Compound & Symmetry & Method & Result \\
\hline
CuSi2 & Fm-3m & r2SCAN & volume of the unit cell 176.7 Å³; number of atoms in the cell 12 \\
hexagonal TlScS$_{2}$ & P6$_{3}$/mmc, hexagonal & r²SCANh & volume of the conventional unit cell (8 atoms) 185.6 Å³ \\